Calculated properties

formula; symmetry; method; result
monoclinic MnIBr4; C2/c; r2SCAN+U+rVV10; "⟨V_Bader⟩(Mn) 11.5 Å^3; ⟨V_Bader⟩(I) 39.0 Å^3; ⟨V_Bader⟩(Br) 36.0 Å^3"
trigonal MgZrSb2; P-3m1; r2SCAN+rVV10; "⟨V_Bader⟩(Mg) 6.6 Å^3; ⟨V_Bader⟩(Zr) 16.2 Å^3; ⟨V_Bader⟩(Sb) 39.3 Å^3"
Cs5PaS5; C2; r2SCAN+rVV10; "⟨V_Bader⟩(Cs) 39.2 Å^3; ⟨V_Bader⟩(Pa) 21.1 Å^3; ⟨V_Bader⟩(S) 37.2 Å^3"
CaLu2S4; Pnma; DFT (r2SCAN); "⟨V_Bader⟩(Ca) 13.4 Å^3; ⟨V_Bader⟩(Lu) 13.8 Å^3; ⟨V_Bader⟩(S) 29.2 Å^3"
orthorhombic TaWPd6; Pmm2; DFT (r2SCAN); "⟨V_Bader⟩(Ta) 12.8 Å^3; ⟨V_Bader⟩(W) 14.2 Å^3; ⟨V_Bader⟩(Pd) 15.5 Å^3"
monoclinic Ac2MgMnS6; P2_1/c; DFT (r2SCAN); "⟨V_Bader⟩(Mg) 5.6 Å^3; ⟨V_Bader⟩(Mn) 9.3 Å^3; ⟨V_Bader⟩(Ac) 23.7 Å^3; ⟨V_Bader⟩(S) 26.6 Å^3"
tetragonal Sr2Au3AlSn4; P-4m2; DFT (r2SCAN); "⟨V_Bader⟩(Sr) 20.1 Å^3; ⟨V_Bader⟩(Au) 28.8 Å^3; ⟨V_Bader⟩(Al) 14.7 Å^3; ⟨V_Bader⟩(Sn) 26.9 Å^3"
monoclinic Rb2YAcO4; P2/m; DFT (r2SCAN); "⟨V_Bader⟩(Rb) 24.9 Å^3; ⟨V_Bader⟩(Y) 13.4 Å^3; ⟨V_Bader⟩(Ac) 22.0 Å^3; ⟨V_Bader⟩(O) 17.1 Å^3"
monoclinic SrCdP2O7; P2_1/c; DFT (r2SCAN); "⟨V_Bader⟩(Sr) 17.1 Å^3; ⟨V_Bader⟩(Cd) 15.1 Å^3; ⟨V_Bader⟩(P) 2.8 Å^3; ⟨V_Bader⟩(O) 15.9 Å^3"
TiIrSn; F-43m; DFT (r2SCAN); "⟨V_Bader⟩(Ti) 11.1 Å^3; ⟨V_Bader⟩(Ir) 26.7 Å^3; ⟨V_Bader⟩(Sn) 21.0 Å^3"
monoclinic Sr8Pt2In; C2/m; DFT (r2SCAN); "⟨V_Bader⟩(Sr) 27.9 Å^3; ⟨V_Bader⟩(Pt) 57.8 Å^3; ⟨V_Bader⟩(In) 75.3 Å^3"
monoclinic BaP3; C2/m; DFT (r2SCAN); "⟨V_Bader⟩(Ba) 26.7 Å^3; ⟨V_Bader⟩(P) 24.0 Å^3"